r2SCAN gives strontium scandium ruthenium antimonide (SrSc4Ru3Sb) (P4/nmm, No. 129) a unit cell volume (Z = 2) of 378.7 Å³ and a volume per atom of 21.04 Å³.
PBEsol gives TiTaCSi (Pmm2, No. 25) a unit cell volume of 109.3 Å³ and a number of formula units Z of 2.
r2SCAN predicts that potassium thallium chloride (KTlCl2) (P-3m1, No. 164) has a unit cell volume of 128.5 Å³ and a number of atoms in the cell of 4.
r2SCAN+D3(BJ) predicts that Ga4Ge4Te3S (Pm, No. 6) has a unit cell volume of 317.0 Å³ and a number of atoms in the cell of 12.
revTPSS gives Ti2MoGe2Si4 (C222, No. 21) a unit cell volume (18 atoms) of 251.1 Å³.
PBEsol predicts that Fe4Ni (I4/mmm) has a unit cell volume (10 atoms) of 111.3 Å³.
PBEsol predicts that tungsten molybdenum nitride (WMo7N8) (P3m1, No. 156) has a unit cell volume of 157.9 Å³, a number of atoms in the cell of 16 and a volume per atom of 9.866 Å³.
r2SCAN+rVV10 predicts that Cu2Ge2MoTe5 (P2/c, No. 13) has a unit cell volume (Z = 2) of 527.4 Å³.
PBEsol predicts that sodium calcium iodide (NaCaI3) (Pnma, No. 62) has a unit cell volume (20 atoms) of 768.8 Å³ and a volume per atom of 38.44 Å³.
rVV10 predicts that SnPtS2Se2 (P3m1, No. 156) has a unit cell volume of 136.6 Å³ and a number of atoms in the cell of 6.
PBEsol predicts that VFe2Sn3 (Cmmm) has a unit cell volume (12 atoms) of 216.0 Å³.
r2SCAN gives Zr6Ag5 intermetallic (I4/mmm, No. 139) a unit cell volume (22 atoms) of 452.3 Å³.